DFT results

self-consistent phonons (a learned potential corrected by r²SCAN, on DFT's structure as the potential relaxed it when warm) gives CsK2PdF5 (P4/mbm) a temperature above which the structure is dynamically stable by SCPH with a machine-learning potential corrected to r2SCAN of 0.0 K, a static ω of the softest cell-doubling phonon (T = 300 K, SCPH, r²SCAN-corrected ML potential) of 36 1/cm, a static frequency of the lowest-lying zone-centre optic mode at 300 K by SCPH with an interatomic potential corrected to the r2SCAN level of 50 1/cm, a SCPH static frequency of the lowest Γ-point optical mode (if polar) at 300 K with an r2SCAN-corrected MLIP of 50 1/cm, a static frequency of the softest supercell mode at 300 K from SCPH with an r2SCAN-corrected MLIP of 35 1/cm and a S_vib (300 K, SCPH, r2SCAN-corrected MLIP) of 305.1 J/(mol K). self-consistent phonons (a learned potential corrected by r²SCAN, on DFT's structure as the potential relaxed it when warm) gives Y3Cu3Sb4 (I-43d) a temperature above which the structure is dynamically stable by SCPH with a machine-learning potential corrected to r2SCAN of 0.0 K, a static ω of the softest cell-doubling phonon (T = 600 K, SCPH, r²SCAN-corrected ML potential) of 53 1/cm, a static frequency of the lowest-lying zone-centre optic mode at 600 K by SCPH with an interatomic potential corrected to the r2SCAN level of 72 1/cm, a static frequency of the softest supercell mode at 600 K from SCPH with an r2SCAN-corrected MLIP of 41 1/cm, a S_vib (600 K, SCPH, r2SCAN-corrected MLIP) of 552 J/(mol K) and a vibrational free energy F_vib at T = 600 K (SCPH, r²SCAN-corrected ML potential) of -186.4 meV atom⁻¹.